Calculated properties

Compound; Symmetry; Method; Result
UAm3O7; Cmcm; r2SCAN+U; volume of the unit cell (Z = 4) 665.3 Å³
NaAgIn2Se3Te; P1; SevenNet-l3i5 (machine-learned potential); volume of the unit cell (8 atoms) 254.6 Å³
Y3N2; No. 166; r2SCAN+D3(BJ); volume of the unit cell (hexagonal axes, Z = 3) 274.1 Å³
Cu2PbSeTe2; Cmc21; SevenNet-0 (machine-learned potential); "volume of the unit cell 696.4 Å³; number of atoms in the cell 24; volume per atom 29.02 Å³"
Ti4Sb2N; No. 139; r2SCAN; "volume of the unit cell 241.5 Å³; number of formula units Z 2"
Pd2InSn; No. 123; HSE06; volume of the unit cell (Z = 1) 71.73 Å³
triclinic CuWO4; No. 2; r2SCAN; volume of the unit cell (12 atoms) 133.6 Å³
Sc10Sb3As5Te2; No. 38; PBEsol; "volume of the unit cell 889.4 Å³; number of atoms in the cell 40; volume per atom 22.23 Å³"
Sc5S2; C2/c; r2SCAN; volume of the unit cell (Z = 4) 567.6 Å³
Be3CdZn3Se7; R3m; PET-OMAD-S (machine-learned potential); volume of the unit cell (hexagonal axes, Z = 3) 870.9 Å³
Au5Al; No. 123; optB88-vdW; volume of the unit cell (Z = 1) 106.1 Å³
K2Li4Ac2BiSb3; No. 8; PBEsol; volume of the unit cell (24 atoms) 714.4 Å³
NbAs2; No. 139; PBE; volume of the unit cell (6 atoms) 101.7 Å³
Zn5CdTe5Se; Cm; PET-MAD-S 1.6 (machine-learned potential); volume of the unit cell (Z = 2) 685.7 Å³
Pb2CdHgSn4Se8; No. 10; r2SCAN; "volume of the unit cell 429.9 Å³; number of formula units Z 1"
Li2PtSb; No. 216; SevenNet-l3i5 (machine-learned potential); volume of the unit cell (Z = 4) 257.3 Å³